DFT results

r2SCAN meta-GGA run on Ca2LaAu2 [P4/mbm] finished: modulus of rigidity (G) = 18.3 GPa, E = 48.9 GPa, Poisson coefficient = 0.33, density = 7.28 g/cm³, bulk modulus B = 47.5 GPa, elastic anisotropy (universal index) = 0.39